Computed values

r2SCAN+rVV10 predicts that CsYCdSe3 (Cmcm) has a cohesive energy per atom of 4.04 eV/atom. DFT-r2SCAN gives SrCoGa$_4$ (Pmma) an average QTAIM atomic volume of Sr of 18.9 Å³, an average QTAIM atomic volume of Co of 14.8 Å³ and an average QTAIM atomic volume of Ga of 19.2 Å³. DFT-r2SCAN predicts that PrScSi (I4/mmm) has a Drude plasma frequency of 2.24 eV, a v$_F$,rms of 3.03 ×10⁵ m/s, a product of electrical resistivity ρ and carrier mean free path λ of 32.3 ×10⁻¹⁶ Ω m², an ω$_p$,min of 1.60 eV, a largest intraband plasma frequency of 2.49 eV and a ρ × λ (best axis) of 25.7 ×10⁻¹⁶ Ω m². DFT-HSE06 predicts that Cs$_3$RbCd$_2$Pb$_2$ (Pm) has a calculated largest gap near E$_F$ of 0.508 eV and a calculated energy separation between the highest filled and lowest empty states of 0.508 eV. r2SCAN+rVV10 with HSE06 band edges gives the Zn (0001)–WO$_3$ (001) interface a Φ$_{Bn}$ of 0.37 eV. r2SCAN+rVV10 gives Y2CuScTe5 (Cmc21) an energy above the convex hull of 45 meV atom⁻¹, a cohesion energy of 4.59 eV/atom, a ρ of 6.33 g/cc and an energy of formation including the spin-orbit interaction of -1.294 eV/atom. DFT-HSE06 gives ordered Cs$_{0.25}$Na$_{1.75}$S$_5$ (P2$_1$/c) an atomic volume of 25.8 Å³ per atom. DFT-r2SCAN gives Hf$_4$CoP (P4/mcc) a phonon cut-off frequency ν$_{max}$ of 305 1/cm, an average phonon frequency of 146 1/cm, a Debye temperature θ$_D$ from the average phonon frequency of 280 K, a widest phononic band gap of 7 1/cm, a zero-point energy (ZPE) of 27.2 meV atom⁻¹ and a specific heat at constant volume at 298 K of 0.177 J g⁻¹ K⁻¹. optB88-vdW predicts that rock-salt yttrium(III) nitride (Fm$\bar{3}$m) (+1.5% uniaxial deformation along [001]) has a min. optical phonon freq. at Γ (imag. as negative) of 121.8 1/cm. DFT-r2SCAN predicts that Sc4PS3 (I4/mmm) has a single-crystal elastic constant C11 of 251 GPa, a single-crystal elastic constant C12 of 33.6 GPa, a single-crystal elastic constant C13 of 35.5 GPa, a single-crystal elastic constant C33 of 227 GPa, a single-crystal elastic constant C44 of 48.4 GPa and a single-crystal elastic constant C66 of 47.7 GPa. DFT-HSE06 gives TaW$_2$AlC$_2$ (P6$_3$/mmc) (remark: doubtful: it includes the strain energy of another functional's geometry) an enthalpy of formation of -0.23 eV/atom. DFT-PBEsol gives TiRh4Zn2Al (P4/mmm) a density of electronic states g(E) within roughly 0.2 eV on either side of the Fermi level of 0.219 states/eV per atom, an arithmetic mean of the Voigt and Reuss shear moduli of 97.43 GPa, an isotropic Young's modulus in the Voigt–Reuss–Hill (VRH) scheme of 253.6 GPa, a C$_{11}$ of 350.4 GPa, a C$_{12}$ of 121.4 GPa and a C$_{13}$ of 165.8 GPa.